Calculated properties

With r2SCAN+U, we obtain for PbFe2O4 in Pnma, no. 62 a unit cell volume (28 atoms) of 326.5 Å³ and a volume per atom of 11.66 Å³. Calculations on Sb4SeTe5 in Cm, no. 8 with rev-vdW-DF2 yield a unit-cell volume (20 atoms) of 636.3 Å³ and a volume per atom of 31.82 Å³. With DFT (PBEsol), we obtain for Ta3NbO10 in Amm2, no. 38 a unit cell volume of 482.3 Å³ and a number of formula units Z of 2. Calculations on Sc6Ge2CSe3 in C2/m with DFT (r2SCAN) yield a volume of the unit cell (24 atoms) of 467.8 Å³. With DFT (r2SCAN), we obtain for Ti2SeO in P-62m a volume of the unit cell (Z = 3) of 164.6 Å³ and a volume per atom of 13.72 Å³. Calculations on LaFeS3 in R3m with DFT (PBE) yield a unit cell volume (hexagonal axes, Z = 3) of 302.8 Å³. Calculations on L12 PtNi3 in Pm-3m, no. 221 with DFT (r2SCAN) yield a unit cell volume of 47.55 Å³ and a number of atoms in the cell of 4. Calculations on LiRa2IO6 in Fm-3m, no. 225 with DFT (r2SCAN) yield a cell volume V (Z = 4) of 588.4 Å³. With DFT (r2SCAN), we obtain for NaLi3O2 in P-4m2 a conventional cell volume (6 atoms) of 57.21 Å³. Calculations on Rb2K3US6 in C2/m, no. 12 with r2SCAN+rVV10 yield a unit-cell volume (Z = 2) of 728.2 Å³. With DFT (r2SCAN), we obtain for CaCdZn2S4 in I-42m, no. 121 a unit-cell volume (16 atoms) of 375.4 Å³. Calculations on InGeTe2 in R-3m, no. 166 with BEEF-vdW yield a cell volume (hexagonal axes, 12 atoms) of 362.1 Å³. With r2SCAN+rVV10, we obtain for NiBi2F8 in C2/m, no. 12 (remark: not the ground state) a cell volume V (22 atoms) of 277.5 Å³. Calculations on MgCdZn2O4 in I-42m, no. 121 with DFT (PBEsol) yield a volume of the unit cell of 204.4 Å³ and a number of atoms in the cell of 16. With EAM (force field), we obtain for Pt3Au in Cmmm a cell volume V (Z = 2) of 124.0 Å³ and a volume per atom of 15.51 Å³. With rev-vdW-DF2, we obtain for TiSn3SSe7 in Pm, no. 6 a cell volume V (Z = 1) of 297.1 Å³ and a volume per atom of 24.76 Å³. Calculations on HfGeTe2Se in C2/m, no. 12 with r2SCAN+rVV10 yield a unit-cell volume (Z = 4) of 578.4 Å³. Calculations on TiCoNiCu in Pmmm, no. 47 with hybrid DFT (HSE06) yield a cell volume (4 atoms) of 46.22 Å³. Calculations on HfNbB2 in Amm2, no. 38 with DFT (r2SCAN) yield a volume of the conventional unit cell of 96.96 Å³, a number of formula units Z of 2 and a volume per atom of 12.12 Å³. With DFT (r2SCAN), we obtain for Heusler TiRu2Al in Fm-3m a volume of the conventional unit cell of 221.7 Å³, a number of atoms in the cell of 16 and a volume per atom of 13.86 Å³. Calculations on AlIrBr6 in C2 with r2SCAN+rVV10 yield a volume of the conventional unit cell of 424.6 Å³ and a number of formula units Z of 2. Calculations on BaPd2F11 in I4/mcm with DFT (r2SCAN) yield a volume of the conventional unit cell of 927.9 Å³ and a number of formula units Z of 4. Calculations on Na4GaI5 in C2/m, no. 12 with DFT (PBEsol) yield a unit-cell volume of 661.7 Å³, a number of atoms in the cell of 20 and a volume per atom of 33.08 Å³. With DFT (PBE), we obtain for NaKNbSe2 in P3m1, no. 156 a cell volume (5 atoms) of 134.7 Å³ and a volume per atom of 26.93 Å³. With DFT (r2SCAN), we obtain for BaAuPb in P-6m2, no. 187 a unit-cell volume (3 atoms) of 95.01 Å³ and a volume per atom of 31.67 Å³. With r2SCAN+rVV10, we obtain for TiSCl in Pmmn, no. 59 a conventional cell volume of 119.2 Å³ and a number of formula units Z of 2. Calculations on MnGaGe in P4/nmm with DFT (r2SCAN) yield a unit-cell volume (Z = 2) of 94.96 Å³ and a volume per atom of 15.83 Å³. With LAK, we obtain for Hf2GaO in P63/mmc, no. 194 a unit cell volume of 125.2 Å³ and a number of formula units Z of 2. With DFT (r2SCAN), we obtain for ErHS in P4/nmm, no. 129 a unit cell volume of 88.86 Å³ and a number of formula units Z of 2. Calculations on PdPt3In4 in Im-3m, no. 229 with hybrid DFT (HSE06) yield a cell volume V (16 atoms) of 281.7 Å³. Calculations on In2TeS5 in P1, no. 1 with r2SCAN+rVV10 yield a unit-cell volume of 220.9 Å³, a number of formula units Z of 1 and a volume per atom of 27.61 Å³. With DFT (PBEsol), we obtain for Ga2InNAs2 in P3m1, no. 156 a volume of the unit cell (Z = 2) of 244.2 Å³.